Calculated properties

compound; space group; system; method; remark; net magnetic moment [μB per atom]; measured
CrMnAl(100); I4mm; slab thickness = 4.2 Å; GGA-PBEsol; doubtful: the cell's symmetry or starting geometry may have kept it from a lower structure; 0.5; -
Na₂MnNpCl₈; P2/m; -; r2SCAN+U; -; 0.7; -
Zr6ZnIn5; Cmmm; -; r²SCAN; -; 0.0; -
Cd₂PI; I4̄2d; -; r²SCAN; -; 0.0; -
MnSb₂N₄H₈S₄; C2/c; -; r2SCAN+rVV10; -; 0.0; -
MgV₅Ru₆; Immm; -; r²SCAN; -; 0.2; -
SiC; Pnnm; -; HSE06; -; 0.0; -
Tl2Sb2O(PO4)2; Pbcn; -; r²SCAN; -; 0.0; -
CeTaO₄; I4₁/a; -; r2SCAN+U; -; 0.2; -
GdNi₂; Fd3̄m; -; r²SCAN; -; 2.4; saturation moment per atom 2.37 μB (cubic Laves, 4.2 K)
YMnAu₄; P4/mmm; -; r²SCAN; -; 0.0; -
Ta₄RhFe₃; P4/mmm; shear strain of +2.25% between the [100] and [001] directions; r²SCAN; -; 0.5; -
Heusler TiCo2Al; Fm-3m; -; r2SCAN+SOC; -; 0.2; saturation moment per atom 0.177 μB (at 4.2 or 5 K)
CuTaVO₆; P1; -; TASK; not the ground state; 0.1; -
melilite-type Ba₂ZnGe₂OS₆; -; -; r²SCAN; -; 0.0; -
WO₂F; C2/c; -; r2SCAN+U; -; 0.0; -
Ca4Ir7As6; Im-3m; -; r²SCAN; -; 0.0; -